With PBEsol+DMFT, we obtain for VB (space group P21/m) an electronic specific-heat coefficient γ of 1.774 mJ/(mol K²).
With PBEsol+DMFT, we obtain for CuNi5Sb2 (space group R-3m) an electronic specific-heat coefficient γ of 14.424 mJ/(mol K²).
With PBEsol+DMFT, we obtain for PdTi2Si2 (space group P4/mbm) an electronic specific-heat coefficient γ of 7.135 mJ/(mol K²).
Calculations on cobalt (Co) (space group Fm-3m) with PBEsol+DMFT yield an electronic specific-heat coefficient γ of 10.65 mJ/(mol K²). In experiments on Co (P63/mmc), the Sommerfeld coefficient is 4.73 mJ/(mol K²) (low-temperature specific heat).
With PBEsol+DMFT, we obtain for V5MnFe4 (space group P4/mmm) (+3% biaxial strain in the (001) plane) an electronic specific-heat coefficient γ of 69.71 mJ/(mol K²).
Calculations on the Al4Co3(10-11) surface (space group R-3m) (slab thickness = 10.2 Å) with PBEsol+DMFT yield an electronic specific-heat coefficient γ of 29.764 mJ/(mol K²).
Calculations on Co2GaGe (space group Fm-3m) (+3% biaxial strain in the (001) plane) with PBEsol+DMFT yield an electronic specific-heat coefficient γ of 16.084 mJ/(mol K²).
Calculations on CoVSrP2 (space group I-4m2) with PBEsol+DMFT yield an electronic specific-heat coefficient γ of 19.190 mJ/(mol K²).
Calculations on Al6RhIr5 (space group Cmmm) with PBEsol+DMFT yield an electronic specific-heat coefficient γ of 7.58 mJ/(mol K²).
With PBEsol+DMFT, we obtain for the AlCo3Ti2(100) surface (space group Cmmm) (slab thickness = 6.2 Å) an electronic specific-heat coefficient γ of 19.110 mJ/(mol K²).
With PBEsol+DMFT, we obtain for RuTiP2O8 (space group Amm2) an electronic specific-heat coefficient γ of 6.89 mJ/(mol K²).
With PBEsol+DMFT, we obtain for MoV2CrN4 (space group P-3m1) ((0001)-plane biaxial strain: +2%) an electronic specific-heat coefficient γ of 12.296 mJ/(mol K²).